| Formula | Symmetry | Case | Functional | Near-Fermi-level density of states (DOS, window half-width ≈ 0.4 eV) [states/eV per atom] |
|---|---|---|---|---|
| FeSi | Pm-3m | Ge substituting for Si, 1 in 16 | HSE | 0.065 |
| Sr₂Rh₅Ge₄ | Fmmm | Sn on the Ge site (Sn_Ge), 1 in 12 | HSE | 0.265 |